Simulation summary

Calculations on B4PAsSb2 (Pmm2, orthorhombic) with SevenNet-l3i5 (machine-learned potential) yield a conventional cell volume (Z = 1) of 122.0 Å³ and a volume per atom of 15.25 Å³.
With PBEsol+U, we obtain for Ga2ZnSeSTe2 (P1, triclinic) a conventional cell volume of 179.8 Å³ and a number of formula units Z of 1.
With rVV10, we obtain for Pt2WSe4Te2 (C2/m, monoclinic) a conventional cell volume (Z = 2) of 437.0 Å³.
Calculations on PtIn2 (Fm-3m) with DFT-r2SCAN (remark: doubtful: two programs disagree under PBEsol) yield a conventional cell volume (Z = 4) of 263.2 Å³.
With DFT-PBEsol, we obtain for AlScYN3 (P3m1, trigonal) a conventional cell volume (Z = 1) of 67.48 Å³ and a volume per atom of 11.25 Å³.
With DFT-r2SCAN, we obtain for Al2Lu4O (I4/mmm, tetragonal) a conventional cell volume of 308.8 Å³ and a number of formula units Z of 2.
With r²SCAN+D3(BJ), we obtain for SiBr4 (I-43m, cubic) (remark: doubtful: two programs disagree under rev-vdW-DF2) a conventional cell volume (10 atoms) of 388.7 Å³.
Calculations on SiMoN2 (P63/mmc) with SevenNet-0 (machine-learned potential) yield a conventional cell volume of 74.37 Å³, a number of formula units Z of 2 and a volume per atom of 9.296 Å³.
Calculations on AgC4N3 (Ima2, orthorhombic) with r²SCAN+D3(BJ) (remark: doubtful: it relaxed to a cell whose proportions differ from the given one's by over 8%) yield a conventional cell volume (32 atoms) of 475.9 Å³.
Calculations on Zn2ScSe3F (P-6m2, hexagonal) with optB88-vdW yield a conventional cell volume of 127.0 Å³, a number of formula units Z of 1 and a volume per atom of 18.14 Å³.
With DFT-PBEsol, we obtain for AlGaHgTeSe3 (P1, triclinic) a conventional cell volume (Z = 1) of 188.6 Å³ and a volume per atom of 26.94 Å³.
Calculations on LiSbOSe (R3m, rhombohedral) with WC yield a conventional cell volume (hexagonal axes) of 208.6 Å³, a number of formula units Z of 3 and a volume per atom of 17.38 Å³.
Calculations on Nb2BAs (P6_3/mmc, hexagonal) with DFT-PBEsol yield a conventional cell volume (Z = 2) of 116.4 Å³.
With SCAN+rVV10, we obtain for BiSc5Te4 (Immm, orthorhombic) a conventional cell volume of 509.4 Å³ and a number of atoms in the cell of 20.
Calculations on Cu3Mn (Pm-3m, cubic) with DFT-r2SCAN yield a conventional cell volume of 49.56 Å³ and a number of formula units Z of 1.
With DFT-r2SCAN, we obtain for ZrTaV4 (I-4m2) a conventional cell volume of 188.0 Å³ and a number of formula units Z of 2.